Calculated properties

Formula & Space group & System & Functional & Result \\
\hline
ZnRhF6 & No. 148 & - & CHGNet 0.3.0 (machine-learned potential) & lowest zone-center optical phonon frequency (negative if imaginary) 122.5 1/cm \\
Ba2CuO3 & No. 71 & +1% [001] uniaxial strain, lateral dimensions fixed & PET-MAD-S 1.6 (machine-learned potential) & lowest zone-center optical phonon frequency (negative if imaginary) 91.59 1/cm \\
InGa3Al2P6 & No. 25 & - & PET-OMAD-S+D3(BJ) (machine-learned potential) & lowest zone-center optical phonon frequency (negative if imaginary) 56.35 1/cm; average κL at 300 K 25.94 W/mK; isotopically pure lattice thermal conductivity κ_pure at 300 K, averaged over x, y and z 26.30 W/mK \\
InAl3P3As & P3m1 & - & PET-OMat-S (machine-learned potential) & lowest zone-center optical phonon frequency (negative if imaginary) 56.18 1/cm \\